Task: estimate the PBE result for trigonal Cd₂SrSi₂ in P3̄m1.
Answer: formation energy from the elements -0.01 eV per atom

Q: What does LDA give for rhombohedral YCoO₃ (yttrium orthocobaltite) in R3̄c?
A: The formation energy from the elements is -2.70 eV per atom.

Task: estimate the r2SCAN result for AgTcO4 in Pmn21.
Answer: formation energy from the elements -1.20 eV per atom

Q: What does r²SCAN+rVV10 give for monoclinic ReBaO₃Cl₃ in P2₁?
A: The formation energy from the elements is -2.04 eV per atom.

Q: What does r2SCAN give for orthorhombic SrB₄O₇ (strontium tetraborate) in Pmn2₁?
A: The formation energy from the elements is -2.82 eV per atom.
In the lab, it shows a formation enthalpy of -3332.6 kJ/mol, or -2.8783 eV/atom (orthorhombic, 298 K).

Task: estimate the r²SCAN+U result for orthorhombic KMnO₄ (permanganate of potash) in Pnma.
Answer: formation energy from the elements -1.36 eV per atom
When it is measured, the formation enthalpy is -813 kJ/mol (298 K).

Q: What does r2SCAN give for trigonal Th₂SiH₃ in P3̄m1?
A: The formation energy from the elements is -0.59 eV per atom.

Q: What does optB88-vdW give for rhombohedral TaSiC₂ in R3m (remark: doubtful: it includes the strain energy of another functional's geometry)?
A: The formation energy from the elements is 0.01 eV per atom.

Q: What does MACE-MPA-0 (machine-learned potential) give for Al3InP3As in Amm2?
A: The formation energy from the elements is -0.47 eV per atom.

Q: What does HSE06 give for KBeAs in Pnma?
A: The formation energy from the elements is -0.49 eV per atom.

Q: What does r2SCAN give for monoclinic Ni₂CsSb₂ in C2/m (no spin)?
A: The formation energy from the elements is -0.31 eV per atom.

Q: What does PBE give for tetragonal ordered Mg₀.₂Hg₀.₈Se in I4̄m2?
A: The formation energy from the elements is -0.41 eV per atom.